Computed values

optB86b-vdW gives In₂TeSe [R3m] a cell volume (hexagonal axes) of 392.0 Å³ and a number of formula units Z of 3.
r2SCAN predicts that Fe₃Sb [P6₃/mmc] has a unit cell volume (8 atoms) of 114.9 Å³.
MACE-MPA-0+D3(BJ) (machine-learned potential) gives PtZrS₄ [P2/c] a unit cell volume (Z = 2) of 246.5 Å³.
r2SCAN predicts that Ni₂TiMg₂ [P4/mmm] has a volume of the unit cell (10 atoms) of 154.4 Å³.